Calculated properties

According to r²SCAN, calcium difluoride (Fm-3m, no. 225) has a D_calc of 3.22 g/cm³, an energy relative to competing phases of -1389 meV per atom and a cohesive energy per atom of 5.53 eV atom⁻¹. As measured, it has a density of 3.18 g/cm³ (CaF2 type) and a cohesive energy of 1548 kJ/mol (298 K, enthalpy of atomization at 25 C). According to r²SCAN, Cs2O12Pt3Te2 (P-1, no. 2) has a D_calc of 6.04 g/cm³ and an energy relative to competing phases of -3 meV per atom. At the r²SCAN+rVV10 level, AgSe (C2/m) shows a D_calc of 7.30 g/cm³, an energy relative to competing phases of 38 meV per atom, a cohesive energy per atom of 3.00 eV atom⁻¹ and a density of states at the Fermi energy of 0.38 per eV per atom. At the PBEsol level, GaGeLi (F-43m, no. 216) shows a D_calc of 4.737 g/cm³, an avg. NN distance rNN of 2.571 Å, an a-axis lattice constant of 5.938 Å and an average of the 4 shortest interatomic distances from the Ga site of 2.571 Å. Experiment gives GaGeLi (hexagonal, P63mc) a density of 4.84 g/cm³ (from lattice constants). At the PBE level, LiTe2Th (Fm-3m, no. 225) shows a D_calc of 7.48 g/cm³, a cohesive energy per atom of 4.07 eV atom⁻¹ and a density of states at the Fermi energy of 1.33 per eV per atom. At the r²SCAN level, BaCoFeNaO4 (Pc, no. 7) shows a D_calc of 4.65 g/cm³, an energy relative to competing phases of 90 meV per atom and a cohesive energy per atom of 4.84 eV atom⁻¹. According to r²SCAN, Na2MnFeO4 (P2/c) has a D_calc of 4.37 g/cm³, an energy relative to competing phases of 42 meV per atom and a cohesive energy per atom of 4.57 eV atom⁻¹. According to r²SCAN, quartz-type boron orthophosphate (P3121, no. 152) has a D_calc of 3.06 g/cm³, an energy relative to competing phases of 28 meV per atom and a cohesive energy per atom of 5.91 eV atom⁻¹. In the lab, BPO4 (P3121) shows a density of 3.05 g/cm³ (quartz type, sink-float). At the PBE level, AsNbSi (Cmcm, no. 63) shows a D_calc of 6.11 g/cm³, an energy relative to competing phases of 179 meV per atom, a cohesive energy per atom of 5.26 eV atom⁻¹ and a density of states at the Fermi energy of 0.41 per eV per atom. According to r²SCAN, AlGaGd (Pnma, no. 62) has a D_calc of 6.76 g/cm³, an energy relative to competing phases of 17 meV per atom, a cohesive energy per atom of 4.12 eV atom⁻¹ and a density of states at the Fermi energy of 0.37 per eV per atom. According to r²SCAN+rVV10, KNaSb2S4 (P2/c) has a D_calc of 3.45 g/cm³, an energy relative to competing phases of 6 meV per atom and a cohesive energy per atom of 3.33 eV atom⁻¹. At the PBEsol level, B1 zinc monoxide shows a D_calc of 6.923 g/cm³, an avg. NN distance rNN of 2.137 Å, an a-axis lattice constant of 4.274 Å and an average of the 6 shortest interatomic distances from the Zn site of 2.137 Å. In experiments on ZnO (Fm-3m), the density is 6.91 g/cm³ (rock salt) and a = 4.28 Å (NaCl type). According to r²SCAN, IrTa3S6 (P6322) has a D_calc of 8.97 g/cm³, an energy relative to competing phases of 53 meV per atom, a cohesive energy per atom of 5.94 eV atom⁻¹ and a density of states at the Fermi energy of 0.24 per eV per atom. At the r²SCAN level, CaCd3Ge4P8 (P-4, no. 81) shows a D_calc of 4.10 g/cm³, an energy relative to competing phases of 68 meV per atom and a cohesive energy per atom of 3.23 eV atom⁻¹. At the PBE level, KMnSn (P4/nmm, no. 129) shows a D_calc of 3.85 g/cm³, an energy relative to competing phases of 290 meV per atom, a cohesive energy per atom of 2.56 eV atom⁻¹ and a density of states at the Fermi energy of 0.35 per eV per atom. At the r²SCAN+D4 level, AsClF4 (Cmcm) shows a D_calc of 2.96 g/cm³ and an energy relative to competing phases of 29 meV per atom.